PuMnRbSe3 (No. 11) by r²SCAN+rVV10 → E(VB) − E(VB−1) in the spin channel of the valence-band maximum 0.21 eV
AuRu(SO4)2 (P-1) by r2SCAN → E(VB) − E(VB−1) in the spin channel of the valence-band maximum 0.25 eV
Mo2Ba2F11 (No. 145) by r²SCAN+U → E(VB) − E(VB−1) in the spin channel of the valence-band maximum 0.00 eV, separation of the valence-band edges of the two spin channels 1.82 eV
CuS2O8 (No. 12) by r²SCAN+rVV10 → E(VB) − E(VB−1) in the spin channel of the valence-band maximum 0.27 eV
Ag2K3O4 (No. 63) by r2SCAN → E(VB) − E(VB−1) in the spin channel of the valence-band maximum 0.00 eV
copper germanate (No. 2) by r2SCAN → E(VB) − E(VB−1) in the spin channel of the valence-band maximum 0.01 eV
Pa2Ni3O8 (No. 12) by r²SCAN+U → E(VB) − E(VB−1) in the spin channel of the valence-band maximum 0.10 eV
Fe7O2F14 (P-1) by r²SCAN+U → E(VB) − E(VB−1) in the spin channel of the valence-band maximum 0.01 eV, separation of the valence-band edges of the two spin channels 0.81 eV